DFT (PBEsol) predicts that SbAlPAs in Cc has a mean distance from the Sb site to its 4 nearest neighbours of 2.715 Å.

DFT (r2SCAN) predicts that In3Ga2Sb2As3 in Cm has a mean distance from the Sb site to its 4 nearest neighbours of 2.743 Å.